Computed values

r2SCAN+rVV10 gives Tl$_2$ReI$_2$Cl$_4$ (space group C2/m) a magnetic moment of 0.0 μB per atom. r²SCAN gives K$_2$Cu(SeO$_4$)$_2$·6H$_2$O (space group P2$_1$/c) a magnetic moment of 0.0 μB per atom. HSE predicts that YIn$_3$N$_4$ (space group Cm) has a magnetic moment of 0.0 μB per atom. r²SCAN gives SrGa$_2$As$_2$ (space group P2/m) a magnetic moment of 0.0 μB per atom. HSE06+D3 gives water (space group C222$_1$) a magnetic moment of 0.0 μB per atom. LDA predicts that Mg3FeO4 (space group Cmmm) (remark: not the ground state) has a magnetic moment of 0.0 μB per atom. r2SCANh gives Mn7SiO12 (space group I41/acd) a magnetic moment of 1.4 μB per atom. r²SCAN predicts that Gd$_3$Mg$_2$Au$_3$Al (space group Amm2) has a magnetic moment of 0.0 μB per atom. r2SCAN+rVV10 predicts that MnPo (space group P4/nmm) has a magnetic moment of 0.0 μB per atom. r²SCAN gives CaCo$_2$Ga (space group R-3m) a magnetic moment of 0.0 μB per atom. r2SCAN+rVV10 gives La$_3$Sb$_2$Te (space group Immm) a magnetic moment of 0.0 μB per atom. r2SCAN+rVV10 predicts that LiBa4Bi3O11 (space group Amm2) has a magnetic moment of 0.0 μB per atom.